Calculations on SrSnTe2 [R-3m] with DFT-r2SCAN yield a unit cell volume (hexagonal axes) of 426.2 Å³, a number of formula units Z of 3 and a volume per atom of 35.52 Å³.
Calculations on Ti4SnN3 [P6_3/mmc] with DFT-r2SCAN yield a conventional cell volume of 189.0 Å³, a number of atoms in the cell of 16 and a volume per atom of 11.81 Å³.
Calculations on fcc tantalum metal with DFT-PBE yield a unit cell volume of 75.03 Å³ and a number of atoms in the cell of 4.
With DFT-r2SCAN, we obtain for Sc3Al2N5 [I4/mmm] a unit cell volume of 206.0 Å³ and a number of formula units Z of 2.
With DFT-r2SCAN, we obtain for TaVWCrAgAl [Amm2] a unit-cell volume (156 atoms) of 2440 Å³.
Calculations on Ti6FeAl2 [P-62m] with DFT-r2SCAN yield a cell volume (9 atoms) of 145.0 Å³ and a volume per atom of 16.11 Å³.
Calculations on Zr4HfMoN6 [C2/m] with PET-OMat-S (machine-learned potential) yield a conventional cell volume of 325.0 Å³ and a number of atoms in the cell of 24.
With PBEsol+D3(BJ), we obtain for Al [Fm-3m] a volume of the unit cell (4 atoms) of 62.47 Å³ and a volume per atom of 15.62 Å³.
With r²SCAN+D3(BJ), we obtain for TaNb2Se6H3 [Cm] a unit cell volume (Z = 2) of 403.3 Å³.
With DFT-PBEsol, we obtain for pentaniobium trisilicide [P6_3/mcm] a unit-cell volume (Z = 2) of 254.5 Å³.
With PBEsol+D3(BJ), we obtain for cassiterite (stannic oxide) a unit cell volume of 74.39 Å³ and a number of formula units Z of 2.
With DFT-r2SCAN, we obtain for GeSi7C2 [R3m] a volume of the conventional unit cell (hexagonal axes) of 492.3 Å³ and a number of formula units Z of 3.
With PET-MAD-S 1.6 (machine-learned potential), we obtain for M-type lutetium orthotantalate a cell volume of 282.7 Å³, a number of formula units Z of 4 and a volume per atom of 11.78 Å³.
Calculations on Cs3K3Sb2 [R-3m] with DFT-PBEsol yield a conventional cell volume (hexagonal axes) of 1306 Å³ and a number of formula units Z of 3.
With r²SCAN+SOC, we obtain for Ti3Mo3Ge2Si [P-62m] a conventional cell volume of 138.7 Å³ and a number of atoms in the cell of 9.
Calculations on VRhZn [P4/nmm] with DFT-HSE06 yield a conventional cell volume (Z = 2) of 80.66 Å³.
Calculations on CdZnS2 [P63mc] with DFT-PBEsol yield a unit-cell volume of 175.3 Å³, a number of formula units Z of 2 and a volume per atom of 21.91 Å³.
Calculations on Sr2InNbO6 [I4/m] with DFT-r2SCAN yield a unit cell volume of 268.6 Å³ and a number of atoms in the cell of 20.
Calculations on Cd2Cr3IrS8 [R-3m] with DFT-r2SCAN yield a conventional cell volume (hexagonal axes, 42 atoms) of 811.4 Å³.
With MACE-MPA-0 (machine-learned potential), we obtain for MnFe3N4 [Amm2] a cell volume of 154.8 Å³ and a number of formula units Z of 2.
With DFT-HSE06, we obtain for trigonal kalsilite (KAlSiO4) a cell volume of 203.8 Å³ and a number of formula units Z of 2.
Calculations on YRuIr [Imma] with PET-OMAD-S (machine-learned potential) yield a cell volume of 207.8 Å³ and a number of formula units Z of 4.
With PET-OMat-S (machine-learned potential), we obtain for IrCoSi2 [Pmn21] a unit-cell volume of 105.8 Å³ and a number of atoms in the cell of 8.
With DFT-r2SCAN, we obtain for La4AuAl12 [Im-3m] a unit cell volume (34 atoms) of 719.8 Å³.
Calculations on Al2WCl2 [I4/mmm] with DFT-r2SCAN yield a cell volume V of 198.8 Å³ and a number of atoms in the cell of 10.
With SevenNet-0 (machine-learned potential), we obtain for YCo2Si [Cmcm] a conventional cell volume of 249.7 Å³ and a number of formula units Z of 4.
Calculations on Ni6CoAl [P4/mmm] with DFT-PBEsol yield a unit cell volume (Z = 1) of 85.18 Å³.
Calculations on Zn2SnSiO6 [R3] with DFT-r2SCAN yield a cell volume (hexagonal axes) of 293.8 Å³ and a number of formula units Z of 3.
Calculations on Cu4HgSn [C2/m] with DFT-r2SCAN yield a volume of the unit cell of 179.9 Å³ and a number of atoms in the cell of 12.
With MACE-MPA-0+D3(BJ) (machine-learned potential), we obtain for Pb4Zr2TiSnO12 [I4mm] a cell volume V of 564.3 Å³, a number of formula units Z of 2 and a volume per atom of 14.11 Å³.
Calculations on Hf2CH [R-3m] with PET-MAD-S 1.6 (machine-learned potential) yield a volume of the conventional unit cell (hexagonal axes) of 147.0 Å³ and a number of atoms in the cell of 12.
With PBE+D3, we obtain for monoclinic copper germanium sulphide [Cc] a cell volume V of 434.6 Å³ and a number of atoms in the cell of 24.